Ba2AgAu6Ga [R-3m] by DFT-r2SCAN => number of 5p electrons per barium atom in filled states 6.0, mean energy of the filled barium 5p states measured from the Fermi level -14.43 eV, number of 4d electrons per silver atom in filled states 9.8, mean energy of the filled silver 4d states measured from the Fermi level -4.86 eV, number of 5d electrons per gold atom in filled states 9.8, mean energy of the filled gold 5d states measured from the Fermi level -4.57 eV
SbAs2Se6 [C2/c] by r²SCAN+rVV10 => 11 component of the elastic stiffness tensor in Voigt notation 86.9 GPa, 12 component of the elastic stiffness tensor in Voigt notation 19.9 GPa, 13 component of the elastic stiffness tensor in Voigt notation 19.8 GPa, 22 component of the elastic stiffness tensor in Voigt notation 47.1 GPa, 23 component of the elastic stiffness tensor in Voigt notation 18.2 GPa, 33 component of the elastic stiffness tensor in Voigt notation 41.8 GPa
ordered Ba0.25Ca0.75S [Cmmm, no. 65], P-1 order by PET-OMat-S (machine-learned potential) => volume 26 Å³/atom
Ba2Sr2Bi2O [I4/mmm] by r²SCAN and r²SCAN+rVV10 => high-frequency dielectric constant 8.50, ionic contribution to the dielectric constant 18.2, refractive index n 2.92, Δn 0.238, reflectance R (hν < Eg) 0.239, electronic part of the polarisability (αel) 40.2 Å³ per formula unit
ZrNbCo [Fddd, no. 70] by DFT-r2SCAN => magnitude of e²qQ/h at the Nb site 22.2 MHz, highest nuclear quadrupole resonance frequency of niobium 3.53 MHz, EFG tensor eigenvalue Vzz for Co -1.54 ×10²¹ V/m², asymmetry parameter η of the Co EFG tensor 0.05, magnitude of e²qQ/h at the Co site 15.6 MHz, highest nuclear quadrupole resonance frequency of cobalt 3.35 MHz
In3Se2S2 [C2/m, no. 12] by r²SCAN+rVV10 => optical dielectric constant (real part, 633 nm) 5.2, absorptive part ε2 of the complex permittivity for 633 nm light 1.4
Na3Ca2PaO6 [C2/m] by DFT-r2SCAN => volume 14 Å³/atom
HgZn7S8 [P3m1], neutral Hg-on-Zn antisite (site 4 of 7), 48-atom cell, from the pure elements by mBEEF (remark: doubtful: it includes the strain energy of another functional's geometry) => E_form 1.7 eV